{"compound": "rhombohedral AgMo", "space_group": "R-3m, No. 166", "method": "PBEsol+DMFT", "linear specific heat coefficient γ [mJ/(mol K²)]": 4.040}
{"compound": "cubic ZnPtCoZr", "space_group": "F-43m, No. 216", "system": "at the lattice parameters of ZrCoNiZn", "method": "PBEsol+DMFT", "linear specific heat coefficient γ [mJ/(mol K²)]": 15.368}
{"compound": "rhombohedral SnCoFe7Ta3", "space_group": "R3m, No. 160", "method": "PBEsol+DMFT", "linear specific heat coefficient γ [mJ/(mol K²)]": 113.39}
{"compound": "cubic Mo3Ti", "space_group": "Fm-3m, No. 225", "method": "PBEsol+DMFT", "linear specific heat coefficient γ [mJ/(mol K²)]": 8.484}